First-principles data

- cubic dipalladium silicide in Fm-3m, cubic: DFT-PBE volume of the conventional unit cell 188.8 Å³, number of formula units Z 4
- Mo2S3Te in Pmn21: r2SCAN+D3(BJ) conventional cell volume 237.5 Å³, number of formula units Z 2, volume per atom 19.79 Å³
- tetragonal KNiAuF₆ in I-4m2, tetragonal: hybrid DFT (HSE06) conventional cell volume (Z = 2) 301.1 Å³
- orthorhombic SrAg₂GaSn in Imm2, orthorhombic: optB88-vdW unit-cell volume 246.4 Å³, number of atoms in the cell 10
- monoclinic AuAsP₂Se₇ in C2, monoclinic: DFT-PBEsol cell volume V (Z = 2) 582.8 Å³
- CaZnGe in P63/mmc: DFT (r2SCAN) volume of the unit cell 129.7 Å³, number of formula units Z 2
- Sc3CrO6 in R-3: rev-vdW-DF2 unit-cell volume (hexagonal axes) 681.0 Å³, number of atoms in the cell 60
- tetragonal Cs₂K₂Mg₄SbAs₃ in I4mm, tetragonal: hybrid DFT (HSE06) unit cell volume 746.1 Å³, number of formula units Z 2
- rhombohedral Cr₂Pd₂C in R-3m, rhombohedral: DFT (r2SCAN) unit cell volume (hexagonal axes, 15 atoms) 176.0 Å³, volume per atom 11.73 Å³
- tetragonal Mg₃Cu₂In in P4/mmm, tetragonal: DFT-PBEsol unit cell volume (Z = 1) 104.7 Å³
- BaSr2Mg2As4 in C2/m: r2SCANh volume of the conventional unit cell (18 atoms) 497.8 Å³, volume per atom 27.66 Å³
- orthorhombic yttrium dicarbide in Cmmm, orthorhombic: DFT (r2SCAN) (remark: doubtful: the cells may differ in a second way, such as a distortion that only some of them made, so their differences needn't come from the stated change) unit cell volume (Z = 2) 66.11 Å³, volume per atom 11.02 Å³
- ZrF4 in Cmme: r2SCAN+rVV10 unit cell volume 250.0 Å³, number of atoms in the cell 20
- tetragonal Fe₇CoPdNi₅ in P4mm, tetragonal: MACE-MPA-0 (machine-learned potential) unit cell volume 165.6 Å³, number of atoms in the cell 14
- tetragonal KCsAl₂Si₂ in P4mm, tetragonal: DFT (r2SCAN) volume of the unit cell 170.0 Å³, number of atoms in the cell 6
- orthorhombic CeMn₂GeN in Cmcm, orthorhombic: DFT (r2SCAN) unit cell volume 323.4 Å³, number of formula units Z 4
- rhombohedral TiFe₆Si₃ in R3m, rhombohedral: DFT (r2SCAN) cell volume (hexagonal axes, 30 atoms) 324.6 Å³, volume per atom 10.82 Å³
- hexagonal tungsten mononitride in P6₃mc, hexagonal: SevenNet-l3i5 (machine-learned potential) conventional cell volume 164.1 Å³, number of formula units Z 8, volume per atom 10.25 Å³
- ScAu6Zn in P4/mmm: DFT (LDA) unit cell volume 132.4 Å³, number of atoms in the cell 8
- gallium(III) phosphide: PBE+D3(BJ) cell volume 164.3 Å³, number of formula units Z 4, volume per atom 20.53 Å³
- orthorhombic Rb₂Bi(IO₃)₅ in Aem2, orthorhombic: DFT (r2SCAN) unit-cell volume 1610 Å³, number of atoms in the cell 92
- orthorhombic Lu₃B₅O₁₂ in Pmna, orthorhombic: DFT (r2SCAN) unit cell volume (Z = 4) 723.2 Å³
- tetragonal BePbGe₂P₄ in I-4, tetragonal: MACE-MPA-0 (machine-learned potential) unit cell volume 346.0 Å³, number of atoms in the cell 16
- rhombohedral Cd₂Zn₃SSe₄ in R3m, rhombohedral: HISS cell volume V (hexagonal axes) 727.9 Å³, number of formula units Z 3